Computed values

1. KCu2Se2 in I4/mmm: GGA-PBEsol conventional cell volume (10 atoms) 206.6 Å³
2. Al5PtTaTi in Pmm2: GGA-PBEsol conventional cell volume (Z = 1) 123.6 Å³, volume per atom 15.45 Å³
3. Ga4Ni3Sr3 in R3m: r²SCAN conventional cell volume (hexagonal axes, 30 atoms) 639.0 Å³
4. Bi2Mg6N in Fm-3m: MS0 conventional cell volume 733.8 Å³, number of atoms in the cell 36
5. FeB-type NiY: GGA-PBEsol conventional cell volume (8 atoms) 154.5 Å³, volume per atom 19.31 Å³
6. AsCuNa2 in Cmcm: HSE conventional cell volume 339.0 Å³, number of atoms in the cell 16
7. CoF5Mg in P2_1/c: r2SCAN+U conventional cell volume (28 atoms) 331.0 Å³
8. OsSi2P4 in Cc: r²SCAN conventional cell volume (28 atoms) 457.8 Å³